DFT results

Crystal, Symmetry, Functional, Result
Y2ScTe4, "C2/m, no. 12", r2SCAN+rVV10, Te 5p-band center vs. EF (occupied states) -3.36 eV
Rb3U3TiS8, R-3m, r2SCAN+rVV10, Ti 3d-band center vs. EF (occupied states) -2.15 eV; electron occupation of the 3p subshell per sulfur atom 4.7; S 3p-band center vs. EF (occupied states) -3.65 eV
UCrC2, Pnma, r2SCAN, C 2p-band center vs. EF (occupied states) -3.35 eV
Na3MnSn3Se8, R-3m, r2SCAN+rVV10, Se 4p-band center vs. EF (occupied states) -3.03 eV
U6Fe16Si7C, Fm-3m, r2SCAN, Si 3p-band center vs. EF (occupied states) -3.77 eV; electron occupation of the 2p subshell per carbon atom 2.9; C 2p-band center vs. EF (occupied states) -2.53 eV
La4Bi2SbSe, "P2/m, no. 10", r2SCAN+rVV10, Se 4p-band center vs. EF (occupied states) -4.13 eV
NiMnNp2S5, "Cmc2_1, no. 36", r2SCAN, Np 5f-band center vs. EF (occupied states) -0.80 eV; electron occupation of the 3p subshell per sulfur atom 4.6; S 3p-band center vs. EF (occupied states) -3.67 eV
LaCuAs2, "Fmm2, no. 42", r2SCAN, As 4s-band center vs. EF (occupied states) -10.82 eV; electron occupation of the 4p subshell per arsenic atom 3.7; As 4p-band center vs. EF (occupied states) -2.98 eV